Compound; Space group; System; Theory; Surface ionization energy [eV]
In₂Sr₃O₆; I4/mmm, tetragonal; (103) surface, terminated by Sr over 2 O, from the bulk band edges; HSE06; 3.87
Ga₄Cu₂Te₇; C2, monoclinic; (001) surface; r2SCAN+rVV10; 5.04
VAg₃O₄; C2/c, monoclinic; (111̄) surface, terminated by half a plane of Ag over O, from the bulk band edges; r2SCAN; 5.63
CaBaP₄O₁₂; P2₁/c, monoclinic; (012) surface; r2SCAN+rVV10; 6.08